Simulation summary

Within LDA, Pb$_{3}$Sb$_{2}$S$_{4}$Te$_{2}$ [R$\bar{3}$m] is found to have a volume of the unit cell (hexagonal axes, Z = 3) of 868.9 Å³.
Within PBEsol, SnWO$_{5}$ [Pm] is found to have a volume of the unit cell (Z = 1) of 95.52 Å³.
BaSr$_{5}$S$_{3}$I$_{6}$ [Cm] was studied in rVV10, where its volume of the unit cell (30 atoms) equals 1133 Å³.
Within LDA, PdSe2 [Pa-3] is found to have a volume of the unit cell of 227.0 Å³ and a number of formula units Z of 4.
tin ditelluride (SnTe$_{2}$) [P$\bar{3}$m1] was studied in r2SCAN, where its volume of the unit cell equals 103.1 Å³ and its number of atoms in the cell equals 3.
Nb$_{2}$CN [I4$_{1}$/amd] was studied in r2SCAN, where its volume of the unit cell (Z = 4) equals 176.5 Å³ and its volume per atom equals 11.03 Å³.
La$_{4}$CoGe [C2/c] was studied in r2SCAN, where its volume of the unit cell (24 atoms) equals 708.0 Å³.
Within r2SCAN+rVV10, BiCoO(AsO$_{4}$) [P$\bar{1}$] is found to have a volume of the unit cell of 208.5 Å³ and a number of atoms in the cell of 16.
Within PBE, cesium hexafluorobismuthate (CsBiF$_{6}$) [Cmcm] is found to have a volume of the unit cell of 1177 Å³ and a number of atoms in the cell of 32.
InAlO$_{3}$ [R3m] was studied in PBEsol, where its volume of the unit cell (hexagonal axes, Z = 3) equals 164.2 Å³.
Within PBEsol, PbGe2S3 [P21/m] is found to have a volume of the unit cell of 257.7 Å³, a number of formula units Z of 2 and a volume per atom of 21.48 Å³.
Sn$_{2}$C$_{9}$Si$_{5}$ [R3m] was studied in GFN1-xTB (tight binding) (remark: doubtful: it relaxed to a cell whose proportions differ from the given one's by over 8%), where its volume of the unit cell (hexagonal axes) equals 560.4 Å³ and its number of atoms in the cell equals 48.
Within PBEsol, SnGeSi$_{14}$ [P$\bar{4}$2m] is found to have a volume of the unit cell of 335.3 Å³ and a number of formula units Z of 1.
Within PBEsol, Mg3Be3Se5Te [P3m1] is found to have a volume of the unit cell (Z = 1) of 267.5 Å³.
LaCuS$_{2}$ [R$\bar{3}$m] was studied in r2SCAN+rVV10, where its volume of the unit cell (hexagonal axes, 12 atoms) equals 350.4 Å³.
Ir$_{2}$PbSn$_{2}$ [P6$_{3}$/mmc] was studied in r2SCAN, where its volume of the unit cell equals 213.3 Å³ and its number of atoms in the cell equals 10.
Within r2SCAN+U+rVV10, V$_{6}$O$_{5}$F$_{19}$ [P1] is found to have a volume of the unit cell (Z = 1) of 358.2 Å³.
Within PBE+D3(BJ), Se5S [C2] is found to have a volume of the unit cell (12 atoms) of 290.5 Å³ and a volume per atom of 24.21 Å³.
Within PBE+D3(BJ), ZnS [P63/mmc] is found to have a volume of the unit cell (4 atoms) of 64.61 Å³.
Ca$_{4}$PbTe$_{5}$ [R$\bar{3}$m] was studied in r2SCAN+rVV10, where its volume of the unit cell (hexagonal axes) equals 975.3 Å³ and its number of formula units Z equals 3.
Within MACE-MPA-0 (machine-learned potential), Sn$_{3}$SeTe$_{2}$ [P$\bar{3}$m1] is found to have a volume of the unit cell of 185.4 Å³ and a number of formula units Z of 1.
Within r2SCAN, AlInGaBSb$_{3}$As [Pm] is found to have a volume of the unit cell of 208.0 Å³ and a number of atoms in the cell of 8.
Ti$_{4}$AlGaC$_{2}$ [P$\bar{6}$m2] was studied in LDA, where its volume of the unit cell equals 104.9 Å³ and its number of formula units Z equals 1.
Within r2SCAN+rVV10, AcAuSb$_{2}$ [P4/nmm] is found to have a volume of the unit cell (Z = 2) of 224.2 Å³.
Within r2SCAN+U, Ni$_{2}$WO$_{4}$(O$_{2}$) [Pc] is found to have a volume of the unit cell of 736.6 Å³, a number of atoms in the cell of 72 and a volume per atom of 10.23 Å³.
Within r2SCAN, BaFeN$_{2}$ [I$\bar{4}$2d] is found to have a volume of the unit cell (16 atoms) of 241.9 Å³ and a volume per atom of 15.12 Å³.
Within LDA, WMoRuNi [Pmm2] is found to have a volume of the unit cell of 53.79 Å³, a number of formula units Z of 1 and a volume per atom of 13.45 Å³.
MgCdZn2Se4 [P-42m] was studied in r2SCAN, where its volume of the unit cell (8 atoms) equals 200.4 Å³.
Na2H16SO12 [P-1] was studied in HSE06+D3, where its volume of the unit cell equals 518.4 Å³ and its number of formula units Z equals 2.
Within HISS, Hf$_{2}$ZrGa$_{3}$ [Cmmm] is found to have a volume of the unit cell (Z = 2) of 219.1 Å³.
Within PBEsol, NaCdPS$_{4}$ [I$\bar{4}$] is found to have a volume of the unit cell (14 atoms) of 365.4 Å³ and a volume per atom of 26.10 Å³.
Within RPBE, HfTiO4 [P21/m] is found to have a volume of the unit cell (12 atoms) of 136.3 Å³ and a volume per atom of 11.36 Å³.